Calculated properties

orthorhombic RbGd2CuSeS3 (space group Cmcm) by r2SCAN -> net spin moment 0.0 μB per atom
rhombohedral Ag6RuF12 (space group R-3) by r2SCAN shifted to the HSE06 gap -> ordinary-ray index of refraction at a wavelength of 589 nm 1.18, refractive index along the c axis at 589 nm 1.47
hexagonal ScInO3 (space group P6_3/mmc), T/K = 600 by r2SCAN -> lattice thermal conductivity κL in the a direction 6.7 W/(m K), κL along b 6.7 W/(m K), κ_lat (c axis) 5.2 W/(m K)
BiSb3Te6 (space group Cm), interstitial Sb, in the growth that favours it most by r2SCAN+rVV10 with HSE06 band edges (remark: further charges may be stable) -> energy of defect formation with the Fermi level at the gap centre 1.83 eV